First-principles data

Na3LiF4 (space group No. 221) by PBE+D4 (remark: doubtful: it includes the strain energy of another functional's geometry) -> mixing energy relative to LiF and NaF in the Fm-3m structure 52.84 meV atom⁻¹